Computed values

Ni4Pd5Cu (P4/mmm) was studied in r²SCAN, where its N(E_F) equals 1.12 per eV per atom.
CsYbGaTe3 (Cmcm) was studied in r2SCAN+rVV10, where its N(E_F) equals 0.70 per eV per atom.
Fe₂NiRh (Cmmm) was studied in r²SCAN, where its N(E_F) equals 0.75 per eV per atom.
Ag₂AuMg₄ (R3̄m) was studied in r²SCAN, where its N(E_F) equals 0.25 per eV per atom.